According to HSE06, Rb3TbEr2S6 (C2/m) (remark: 4f levels left out) has a theoretical smallest direct gap of 3.63 eV.
Experimentally, Ni2Si (Pnma) has a plasma energy of 2.4 eV (optical). According to r²SCAN, dinickel silicide (Ni2Si) (Cmcm) has a free-carrier plasma frequency of 4.27 eV, a vF,rms of 3.60 ×10⁵ m/s, an electrical resistivity times electron MFP of 11.4 ×10⁻¹⁶ Ω m², a smallest principal plasma frequency of 3.55 eV, a largest principal plasma frequency of 4.61 eV and a ρ0λ along the best axis of 10.5 ×10⁻¹⁶ Ω m².
According to r²SCAN, MgPd6Au8 (R-3) has a number of 4d electrons per palladium atom in filled states of 9.5, a palladium 4d band centre (filled states only, Fermi level at zero) of -2.04 eV, a number of 5d electrons per gold atom in filled states of 9.7 and a gold 5d band centre (filled states only, Fermi level at zero) of -4.13 eV.
At the r²SCAN level, Ca2NiSn3 (Cm) shows a free-carrier plasma frequency of 3.25 eV, a vF,rms of 4.13 ×10⁵ m/s, an electrical resistivity times electron MFP of 20.8 ×10⁻¹⁶ Ω m², a smallest principal plasma frequency of 3.05 eV, a largest principal plasma frequency of 3.50 eV and a ρ0λ along the best axis of 18.0 ×10⁻¹⁶ Ω m².
According to r²SCAN, FeIr4CuGa2 (P4/mmm) has a G of 100 GPa, an E-modulus of 266 GPa, a Poisson's ratio (μ) of 0.33, a theoretical density of 15.8 g/cm³, a bulk modulus (K) of 255 GPa and a universal anisotropy factor AU of 0.61.
According to r²SCAN, Sc3Ru4In (R-3m) has an unscreened Drude plasma energy of 4.04 eV, an energy of the lowest plasmon mode of 11.72 eV, a fraction of incident sunlight absorbed by an opaque specimen of 39 %, a daylight transmittance of a 10 nm film of 37 %, a hyperbolic window width of 0.00 eV and an average interband contribution to Im(ε) in the 800–2500 nm range of 50.
According to r²SCAN, orthorhombic MgSiN2 (Pna21) (at 300 K) has a frequency at 50% cumulative lattice thermal conductivity of 112 1/cm and a frequency at 90% cumulative lattice thermal conductivity of 283 1/cm.
At the LDA level, Ti2W3 (R-3m) (biaxially strained by +2% in the (0001) plane) shows a mean atomic volume of 15.6 Å3/atom.
At the r²SCAN level, the (111) surface of Mn2C (Pbcn) shows a γ_surf of 1.90 J/m^2.
At the r²SCAN level, YRhPtZn (F-43m) shows a mean Bader charge on yttrium atoms of 1.70 e, a mean Bader charge on rhodium atoms of -0.76 e, a mean Bader charge on platinum atoms of -1.27 e and a mean Bader charge on zinc atoms of 0.33 e.
According to PET-MAD-S 1.6 (machine-learned potential), BaPtCu (P-6m2) has an E_f of -0.55 eV per atom.
At the r2SCAN+U+rVV10 level, TiW2O7 (Imm2) shows a total magnetic moment per atom of 0.18 μB/atom.
At the HSE06 level, Hf substituting for Zr (6-fold site) in Zr3AlN2 (P63/mmc) (1 in 24) shows a substitution energy of 0.08 eV.
According to PET-OMat-S (machine-learned potential), barium trisulfide (BaS3) (P-42_1m) has an orientation-averaged phonon thermal conductivity at room temperature of 1.019 W m-1 K-1, a phonon thermal conductivity κph in the plane normal to c at room temperature of 0.982 W m-1 K-1, a lattice thermal conductivity parallel to c (300 K) of 1.091 W m-1 K-1 and a mean κ_lat of the monoisotopic crystal at room temperature of 1.020 W m-1 K-1.
According to LDA, Rb2CsKAg4Se4 (C2/m) has a mean atomic volume of 27.6 Å3/atom.
At the r2SCAN+D3(BJ)+SOC level, a LuH2O2Cl(0 1 0) slab (P2_1/m) (5.2 Å thin film) (remark: doubtful: it includes the strain energy of another functional's geometry) shows a γ_surf of 0.78 J/m^2.
At the HSE06+SOC level, Ag2SiSe3 (P21/c) shows a S (undoped, 900 K) of -808 μV/K.
At the MACE-MPA-0 (machine-learned potential) level, YCo2Ge2 (I4/mmm) (biaxially strained by -1.5% in the (001) plane) shows a lowest zone-centre optic mode frequency (negative when imaginary) of 103.4 1/cm.
According to r²SCAN, ZnBe2Te3 (Imm2) (temperature: 300) has a lattice thermal conductivity κL in the c direction at room temperature from the phonon BTE with the r2SCAN functional of 19.64 W m-1 K-1.
At the r2SCAN with HSE06 band edges level, the point defect Sn_Bi in LuBi(BO3)2 (R-3) shows a ZPL position for electron capture by a center of charge 0 of 2.79 eV, a relaxation energy for electron capture in charge state 0 of 1.44 eV, a mean energy of the phonons coupled to electron capture by a center of charge 0 of 66 meV, a Huang–Rhys factor (lower bound) for electron capture in the 0 charge state of 22.0, a classical barrier for electron capture by multiphonon emission at a center of charge 0 of 0.32 eV and a free-to-bound emission peak (radiative electron capture, initial q = 0) of 1.35 eV.
At the HSE06 level, a nearest-neighbor V_Cd–V_Cd pair in sphalerite-type cadmium telluride (remark: v_Cd–v_Cd can rearrange into a lower defect; shallow levels aren't counted) shows a lowest charge at which the defect is stable of -3 e.
At the r²SCAN level, SrRh2Zn2 (I4/mmm) shows a principal component of the electric field gradient at the strontium site of 1.54 ×10²¹ V/m², a Sr quadrupolar asymmetry parameter ηQ of 0.00, a modulus of the strontium nuclear quadrupole coupling e²Qq/h of 11.3 MHz and a highest nuclear quadrupole resonance frequency of strontium of 1.89 MHz.
At the HSE06 level, a nearest-neighbor In_Zn–V_Zn pair in wurtzite zinc oxide (P6_3mc) (remark: shallow levels aren't counted) shows a highest stable charge state of 1 e and a lowest charge at which the defect is stable of -1 e.
According to r²SCAN, the point defect V_N⁰ in CeZr2N4 (Pnma) (N-rich regime) has a ΔEf of 1.21 eV.